DFT results

Task: estimate the r²SCAN with HSE06 band edges result for Mn incorporated on the Ta sublattice (MnTa) in LaTa₃O₉ [Pnma] (on the 4a site, fractional coordinates 0, 0, 0) (remark: further charges may be stable).
Answer: number of unpaired electrons (q = 0) 2, number of unpaired electrons (q = -1) 3, number of unpaired electrons (q = -2) 4 and number of unpaired electrons (q = -3) 5

Q: What does r²SCAN+rVV10 with HSE06 band edges give for Fe incorporated on the vanadium sublattice (Fe_V) in Ag₃VSe₃S [R3m]?
A: The number of unpaired electrons (q = 0) is 3, the number of unpaired electrons (q = -1) is 4 and the number of unpaired electrons (q = -2) is 5.

Task: estimate the r²SCAN with HSE06 band edges result for Cr incorporated on the Al sublattice (CrAl) in SrAl₂O₄ [P6₃] (6c site (0.02, 0.34, 0.31)).
Answer: number of unpaired electrons (q = +3) 0.00, number of unpaired electrons (q = +2) 1, number of unpaired electrons (q = +1) 2, number of unpaired electrons (q = 0) 3, number of unpaired electrons (q = -1) 4 and number of unpaired electrons (q = -2) 5

Task: estimate the r²SCAN with HSE06 band edges result for a Nb self-interstitial (Nbᵢ) in fergusonite LuNbO₄ [C2/c].
Answer: number of unpaired electrons (q = +5) 0.00, number of unpaired electrons (q = +4) 1, number of unpaired electrons (q = +3) 0.00, number of unpaired electrons (q = +2) 1, number of unpaired electrons (q = +1) 0.00 and number of unpaired electrons (q = 0) 1

Q: What does r²SCAN with HSE06 band edges give for a Si monovacancy (VSi) in chalcopyrite-type ZnSiP₂ (remark: further charges may be stable)?
A: The number of unpaired electrons (q = +2) is 0.00, the number of unpaired electrons (q = +1) is 1, the number of unpaired electrons (q = 0) is 0.00 and the number of unpaired electrons (q = -3) is 1.

Task: estimate the r²SCAN with HSE06 band edges result for Sb incorporated on the Te sublattice (SbTe) in Na₂Te₂O₅ [C2/c] (Wyckoff site 8f, x = 0.19, y = 0.41, z = 0.45).
Answer: number of unpaired electrons (q = +1) 0.00, number of unpaired electrons (q = 0) 1 and number of unpaired electrons (q = -1) 0.00

Task: estimate the r²SCAN with HSE06 band edges result for Ni incorporated on the Cu sublattice (NiCu) in Cu₂SiSe₃ [Cc] (on the 4a site, fractional coordinates 0.01, 0.25, 0.5).
Answer: number of unpaired electrons (q = +1) 2, number of unpaired electrons (q = 0) 1 and number of unpaired electrons (q = -1) 0.00

Task: estimate the r²SCAN with HSE06 band edges result for a W self-interstitial (Wᵢ) in high-temperature La₂WO₆.
Answer: number of unpaired electrons (q = 0) 0.00